YTiSbO6 (P312) by HSE06 -> magnetic moment 0.00 μB per formula unit
Ti5PdPt4 (#123) by r²SCAN -> magnetic moment 0.00 μB/formula unit
GdScO2 (#166) by LDA+U+SOC (remark: other calculations of this phase find no net moment) -> total spin moment 6.96 μB per formula unit
YCoGe (Pnma) by r2SCAN+rVV10 -> net magnetic moment 0.00 μB/formula unit